Simulation summary

At the r2SCAN+rVV10 with HSE06 band edges level, an α-CaF₂ (111)/rhombohedral YOF (0001) junction shows a valence offset (film less substrate) of -2.80 eV and a conduction offset (film less substrate) of 0.0330 eV.